At the GGA-PBEsol level, Ni5CoTe8 in F-43m shows a cell volume V (56 atoms) of 1165 Å³.
At the r²SCAN+D3(BJ) level, B4 MgO shows a cell volume V of 46.22 Å³ and a number of formula units Z of 2.
According to PET-OMat-S (machine-learned potential), V6PdPtGe4 in Pm has a cell volume V of 172.4 Å³, a number of formula units Z of 1 and a volume per atom of 14.37 Å³.
According to HSE, Li2Be(CO3)2 in P1 has a cell volume V of 107.7 Å³ and a number of formula units Z of 1.
At the r²SCAN level, thenardite-type Ag2SO4 shows a cell volume V (Z = 8) of 766.6 Å³ and a volume per atom of 13.69 Å³.
At the PET-MAD-S 1.6 (machine-learned potential) level, GaKF4 in I-4m2 shows a cell volume V of 188.4 Å³, a number of formula units Z of 2 and a volume per atom of 15.70 Å³.
At the r²SCAN level, Ag2SiTe2S in Cmc2_1 shows a cell volume V of 647.3 Å³ and a number of atoms in the cell of 24.
At the r²SCAN+rVV10 level, Au3AgO6 in P1 shows a cell volume V of 128.2 Å³ and a number of atoms in the cell of 10.
According to r²SCAN, In3GaAs4 in Pmn2_1 has a cell volume V of 431.0 Å³ and a number of atoms in the cell of 16.
At the r²SCAN+rVV10 level, MnBiO3 in P4mm shows a cell volume V (Z = 1) of 60.30 Å³.
According to revPBE, hcp Ti has a cell volume V of 35.42 Å³ and a number of atoms in the cell of 2.
According to GGA-PBEsol, Rh2CrGe in I4/mmm has a cell volume V (8 atoms) of 106.1 Å³ and a volume per atom of 13.26 Å³.